rhombohedral Sr2Rh3Cu (R-3m) was studied in r2SCAN, where its ⟨q_Bader⟩(Sr) equals 1.27 e, its ⟨q_Bader⟩(Rh) equals -0.76 e and its ⟨q_Bader⟩(Cu) equals -0.25 e.
Within r2SCAN+rVV10, the hexagonal K2Hg (10-13) surface (P6_3/mmc) is found to have a surface energy σ of 0.07 J m-2.
tetragonal Hf2CuAu (P4mm) was studied in r2SCAN, where its 5d orbital population per Hf atom (occupied states) equals 3.1, its mean energy of the filled hafnium 5d states measured from the Fermi level equals -1.95 eV, its 3d orbital population per Cu atom (occupied states) equals 9.7, its mean energy of the filled copper 3d states measured from the Fermi level equals -3.25 eV, its 5d orbital population per Au atom (occupied states) equals 9.5 and its mean energy of the filled gold 5d states measured from the Fermi level equals -5.49 eV.
Bi4Se3S3 (Pmc21) was studied in r2SCAN+rVV10, where its 1D u_rms(Bi) at 0 K equals 0.038 Å, its 1D u_rms(Se) at 0 K equals 0.045 Å and its 1D u_rms(S) at 0 K equals 0.055 Å.
monoclinic BaLa7Mg5Nb3O24 (Cm) was studied in HSE06, where its computed VBM–CBM gap equals 4.51 eV.
orthorhombic ZrTa2B4 (Immm) was studied in r2SCAN, where its unscreened Drude plasma frequency ħω_p equals 4.14 eV, its lowest principal unscreened plasma frequency equals 3.93 eV, its lowest-energy plasmon equals 22.70 eV, its opaque-surface solar absorptance α_sol equals 43 %, its luminous transmittance of a 10 nm thick film equals 23 % and its width of the hyperbolic frequency range equals 0.00 eV.
Gallium-site magnesium (MgGa) in monoclinic GaPoBr (P2_1/c) was studied in HSE06 (remark: further charges may be stable), where its charge-state transition level (0/−1) referenced to the VBM equals 0.64 eV and its charge-state transition level (0/−1) under the CBM equals 1.55 eV.
monoclinic Ti2Pd3Cu2 (C2/m) was studied in r2SCAN, where its real part of the relative permittivity at 633 nm equals 9.5 and its imaginary permittivity ε″ at 633 nm equals 26.